Simulation summary

Compound; Space group; System; Method; Remark; Result
Mg3 O5 Sr2; Immm, no. 71; -; rigid-ion Morse (force field); -; lowest optical phonon at the zone centre (negative if imaginary) 59.87 cm⁻¹
Cu2 Sn1 Te3; Imm2, no. 44; at a pressure of 6 GPa; LDA; -; lowest optical phonon at the zone centre (negative if imaginary) 31.63 cm⁻¹
Cd2 La1 Mg1; Fm-3m, no. 225; -; r²SCAN; -; "wavelength (dip in reflectance) 540 nm; reflectance (dip in reflectance) 57 %"
c-Si; -; Au–H complex (Au_Si–H_i); HSE06; shallow levels aren't counted; "highest stable charge 1 e; lowest stable charge -2 e"
spinel AgIn5S8; -; -; r²SCAN; -; volume 23 Å³ per atom
As2 Ba1 Hg2 O8; P-1, no. 2; -; r²SCAN; -; "density 7.30 g/cm³; cohesive energy 3.86 eV/atom"
B2 Ba1 H2 O5; P2/c, no. 13; -; r²SCAN; -; "bulk over shear modulus 2.12; longitudinal sound speed 6.10 km/s; transverse sound speed 3.28 km/s; mean sound speed 3.66 km/s; Debye temperature 508 K; minimum lattice thermal conductivity 1.5 W/(m K)"
C9H8ClNO3; P-1, no. 2; at a pressure of 6 GPa; HSE06+D3; -; calculated band gap 3.7 eV
Cu1 Ge1 Zr4; I422, no. 97; -; r²SCAN; -; "interband ε2 (0.5 eV) 79; interband ε2 (0.75 eV) 51; interband ε2 (1 eV) 39; interband ε2 (1.25 eV) 30; interband ε2 (1.5 eV) 24; interband ε2 (2 eV) 16"
Mn1 Ni1 O4 Zn1; Imma, no. 74; -; r²SCAN+U; -; "shear modulus 72 GPa; Young's modulus 192 GPa"
Ag8 Cu4 Sr1; I4/mmm, no. 139; -; r²SCAN; -; "reflectance (450 nm) 56 %; reflectance (550 nm) 73 %; reflectance (633 nm) 83 %; reflectance (650 nm) 84 %"
Co1 H1 O5 P1; P-1, no. 2; -; r²SCAN+U; -; "energy above hull 127 meV/atom; density 3.72 g/cm³"